Calculated properties

According to SevenNet-0 (machine-learned potential), chalcopyrite silver indium sulfide (+2% uniaxial strain along [100]) has a lowest ω_opt(Γ) (< 0 if imaginary) of 33.61 cm^-1.
At the HSE06 level, ClF6Na (R-3) shows a lowest ω_opt(Γ) (< 0 if imaginary) of -93.04 cm^-1.
According to rVV10, BiIn2SbTe6 (Cm) (+4.5% shear strain between [100] and [010]) has a lowest ω_opt(Γ) (< 0 if imaginary) of 29.25 cm^-1.
According to MACE-MPA-0+D3(BJ) (machine-learned potential), Ga4O7Sr (C2/c) (-0.8% uniaxial strain along [001]) has a lowest ω_opt(Γ) (< 0 if imaginary) of 67.00 cm^-1.
At the PBEsol level, C3Ga5N (P63mc) shows a lowest ω_opt(Γ) (< 0 if imaginary) of 49.08 cm^-1.
At the N12 level, Pb3S3Se2Sn2 (R3m) (at 2 GPa) shows a lowest ω_opt(Γ) (< 0 if imaginary) of 23.03 cm^-1.
At the PET-OMat-S (machine-learned potential) level, CdSbTeTl (R3m) shows a lowest ω_opt(Γ) (< 0 if imaginary) of 20.99 cm^-1.
According to PBEsol, Cu4MgSc (F-43m) (-2% uniaxial strain along [111]) has a lowest ω_opt(Γ) (< 0 if imaginary) of 116.5 cm^-1.
At the PBEsol level, As2Ba2Cd2O (I4/mmm) (on the lattice of Ba2Mg2As2O) shows a lowest ω_opt(Γ) (< 0 if imaginary) of 52.10 cm^-1.
At the PET-OMat-S (machine-learned potential) level, Cu2In2NiPdZr2 (P-4m2) shows a lowest ω_opt(Γ) (< 0 if imaginary) of 43.56 cm^-1.
According to r²SCAN, AlB2P3 (P3m1) has a lowest ω_opt(Γ) (< 0 if imaginary) of 124.2 cm^-1.
According to LDA, Pt5Al (P4/mmm) has a lowest ω_opt(Γ) (< 0 if imaginary) of 53.39 cm^-1.
According to PBEsol, GeTiZr2 (Cmcm) has a lowest ω_opt(Γ) (< 0 if imaginary) of 44.28 cm^-1.
At the r²SCAN level, Mg3BN3 (P63/mmc) (-1.5% uniaxial strain along [1-100]) shows a lowest ω_opt(Γ) (< 0 if imaginary) of 52.07 cm^-1, a mean electronic dielectric constant ε∞ of 3.833 and a long-wavelength refractive index n∞ averaged over polarisation directions of 1.958.
At the r²SCAN level, BaMn2Bi2 (I4/mmm) (at 1 GPa) shows a lowest ω_opt(Γ) (< 0 if imaginary) of 58.42 cm^-1.
According to HSE06, Mg6CuGa2 (P-62m) has a lowest ω_opt(Γ) (< 0 if imaginary) of 68.21 cm^-1.
According to HISS, elpasolite CuF6K2Na has a lowest ω_opt(Γ) (< 0 if imaginary) of 21.24 cm^-1.
At the HSE06 level, B3 beryllium selenide (-1.2% biaxial strain in the (111) plane) shows a lowest ω_opt(Γ) (< 0 if imaginary) of 518.2 cm^-1.
At the r²SCAN level, Ni3Ru (I4/mmm) shows a lowest ω_opt(Γ) (< 0 if imaginary) of 201.3 cm^-1.
At the CAM-B3LYP level, Cd3S2Te4Zn3 (P3m1) shows a lowest ω_opt(Γ) (< 0 if imaginary) of 24.82 cm^-1.
According to HISS, A15 V3Ir (Pm-3n) (+2.25% shear strain between [001] and [110]) has a lowest ω_opt(Γ) (< 0 if imaginary) of 151.1 cm^-1.
At the PBEsol level, HgTe (P3221) (+2.4% shear strain between [11-20] and [0001]) shows a lowest ω_opt(Γ) (< 0 if imaginary) of 21.68 cm^-1.
At the HSE06 level, hexagonal FeInO3 (P63/mmc) (at 6 GPa) (remark: not the ground state) shows a lowest ω_opt(Γ) (< 0 if imaginary) of 81.47 cm^-1.
At the r²SCAN level, ordered In0.25Al0.25Ga0.5P (Amm2) (on the lattice of InAlGa2As4) shows a lowest ω_opt(Γ) (< 0 if imaginary) of 74.86 cm^-1.